r²SCAN+U predicts that ThV2O7 (Pmmn) has a total magnetic moment per formula unit of 0.00 μB.
DFT-r2SCAN predicts that Zn5Se4S (I-4m2, tetragonal) has a net moment per formula unit of 0.00 μB.
rVV10 gives TiVS4 (P2/m, monoclinic) (remark: another spin order may be lower) a net moment of 0.98 μB/formula unit.
PBE0 gives CaY2BeO5 (Pna21) a total magnetic moment per formula unit of 0.00 μB.